Simulation summary

compound & space group & system & theory & remark & result \\
\hline
CdNiC$_2$O$_6$ & R$\bar{3}$ & - & SevenNet-0 (machine-learned potential) & - & bulk modulus 100 GPa \\
TaNb2Pt3 & Pmma & - & r²SCAN & - & volume 16.2 Å³/atom \\
MnGa2S4 & I-4 & +1.5% biaxial strain in the (001) plane & HSE06 & - & net moment 0.71 μB/atom \\
LiAgF$_5$ & I$\bar{4}$ & - & r²SCAN & - & interband ε2 (0.5 eV) 0.00; interband ε2 (0.75 eV) 0.00; interband ε2 (1 eV) 0.01; interband ε2 (1.25 eV) 0.08; interband ε2 (1.5 eV) 0.17; interband ε2 (2 eV) 0.30 \\
K$_2$Ru(SO$_4$)$_2$·6H$_2$O & P2$_1$/c & - & r²SCAN & - & bulk modulus 29 GPa \\
orthorhombic NaTaO3 & Pnma & - & r²SCAN & - & electron Frohlich coupling 2.16; electron polaron binding 185 meV; mean longitudinal polar phonon 83 meV \\
amorphous Ta–Lu–Si–O (18.5 at.% Ta, 6.9 at.% Lu, 6 at.% Si and 68.6 at.% O) & - & - & r²SCAN+rVV10 & a learned potential made the glass & mean Born charge (Lu) 3.89 e; mean Born charge (O) -2.25 e; mean Born charge (Si) 3.74 e; mean Born charge (Ta) 5.68 e \\
Sc$_2$RuSn$_2$ & C2/m & - & r²SCAN & - & field gradient Vzz (Ru) 6.44 ×10²¹ V/m²; field gradient's asymmetry (Ru) 0.00; quadrupole coupling size (Ru) 71.6 MHz; highest NQR line (Ru) 21.5 MHz \\
CaAgGaF6 & P-31c & - & HSE06 & - & calculated band gap 4.62 eV \\
Sr3La2PuN6 & C2/m & - & HSE06 & - & calculated band gap 1.24 eV \\
TbAu2Si2 & I4/mmm & (101)-oriented surface, outermost layer Tb, subsurface Au & r²SCAN & - & work function 2.82 eV \\
LaAuTl$_2$ & Cmcm & - & r²SCAN+rVV10 & - & energy of formation -0.49 eV/atom \\